First-principles data

Sr6Al2Sn [#71] was studied in DFT (r2SCAN), where its unit cell volume equals 1415 Å³ and its number of atoms in the cell equals 36.

KH4B5C2O8 [#28] was studied in DFT (r2SCAN), where its unit cell volume (40 atoms) equals 476.8 Å³.

Within DFT (r2SCAN), LiC10 [#65] is found to have a unit-cell volume of 195.6 Å³ and a number of atoms in the cell of 22.

Ag8Bi2Sb [#12] was studied in DFT (r2SCAN), where its unit cell volume equals 478.4 Å³ and its number of formula units Z equals 2.

Nb4TaVC2N4 [Cm] was studied in PET-OMat-S (machine-learned potential), where its volume of the conventional unit cell (24 atoms) equals 261.3 Å³ and its volume per atom equals 10.89 Å³.

Within DFT (r2SCAN), MoReAl2Si2 [P4mm] is found to have a unit-cell volume (6 atoms) of 83.22 Å³ and a volume per atom of 13.87 Å³.

Within DFT (r2SCAN), Y3Rh2Au3 [#123] is found to have a unit-cell volume (Z = 1) of 161.5 Å³ and a volume per atom of 20.19 Å³.

NpSi3 [#123] was studied in GAM, where its conventional cell volume (4 atoms) equals 58.08 Å³.

Within optB86b-vdW, CoCuSn8 [C222] is found to have a conventional cell volume (20 atoms) of 462.7 Å³ and a volume per atom of 23.13 Å³.

Within DFT (r2SCAN), ScSnH5 [#71] is found to have a volume of the conventional unit cell of 181.4 Å³, a number of atoms in the cell of 14 and a volume per atom of 12.96 Å³.

Within PET-OMat-S (machine-learned potential), HgMn3S2Te2 [#160] (remark: not the ground state) is found to have a conventional cell volume (hexagonal axes, 24 atoms) of 666.1 Å³ and a volume per atom of 27.75 Å³.

Within DFT (PBEsol), KO3Br [#160] is found to have a unit-cell volume (hexagonal axes) of 249.7 Å³, a number of atoms in the cell of 15 and a volume per atom of 16.65 Å³.

Within SevenNet-0 (machine-learned potential), MgZn6O7 [Cm] is found to have a unit-cell volume of 347.1 Å³, a number of atoms in the cell of 28 and a volume per atom of 12.40 Å³.

NbSeBr [#160] was studied in HSE06+D3, where its volume of the unit cell (hexagonal axes, Z = 3) equals 186.1 Å³.

HgCd3S4 [#38] was studied in DFT (r2SCAN), where its cell volume V equals 408.9 Å³ and its number of formula units Z equals 2.

LaThNiCuSi2 [#156] was studied in DFT (r2SCAN), where its volume of the conventional unit cell (Z = 1) equals 122.8 Å³.

Within r2SCAN+rVV10, BiHgO2Br [C2/c] is found to have a volume of the unit cell (20 atoms) of 409.6 Å³.

Within DFT (PBEsol), B1 ScS is found to have a unit cell volume of 136.3 Å³, a number of atoms in the cell of 8 and a volume per atom of 17.04 Å³.

Within HSE06+D3, Ar [#223] is found to have a conventional cell volume of 373.6 Å³ and a number of atoms in the cell of 8.

Within HSE12, GeSiC [#44] is found to have a volume of the unit cell of 169.1 Å³ and a number of formula units Z of 4.

AlSb [#223] was studied in r2SCAN+rVV10, where its volume of the conventional unit cell equals 436.6 Å³ and its number of formula units Z equals 6.

RaGa2O4 [#182] was studied in DFT (r2SCAN), where its cell volume (Z = 2) equals 230.7 Å³ and its volume per atom equals 16.48 Å³.

Within rev-vdW-DF2, Hf3Te7 [#147] is found to have a cell volume V of 608.6 Å³ and a number of formula units Z of 2.

WMoSi4 [#65] was studied in PET-OMAD-S (machine-learned potential), where its unit cell volume (12 atoms) equals 159.9 Å³.

TbAlGe2O7 [#14] was studied in r2SCAN+rVV10, where its unit cell volume (44 atoms) equals 510.0 Å³.

AlInP2 [P-4m2] was studied in DFT (PBE), where its unit cell volume equals 93.61 Å³ and its number of formula units Z equals 1.

HgZnSe2 [P3m1] was studied in DFT (PBEsol), where its unit cell volume equals 102.0 Å³ and its number of formula units Z equals 1.

Within DFT (r2SCAN), TiTa2Nb2Ni14Te [#115] is found to have a cell volume (40 atoms) of 528.0 Å³ and a volume per atom of 13.20 Å³.

Within DFT (PBEsol), LaReZn2 [#123] is found to have a unit-cell volume of 72.84 Å³ and a number of atoms in the cell of 4.

Within HSE03, AlCoNiAg [#47] (remark: doubtful: it relaxed to a cell whose proportions differ from the given one's by over 8%) is found to have a cell volume of 54.33 Å³ and a number of atoms in the cell of 4.

MgSb2 [#98] was studied in hybrid DFT (HSE06), where its unit cell volume equals 371.6 Å³ and its number of atoms in the cell equals 12.

MgCoSnO4 [#74] was studied in DFT (r2SCAN), where its unit cell volume (28 atoms) equals 322.3 Å³ and its volume per atom equals 11.51 Å³.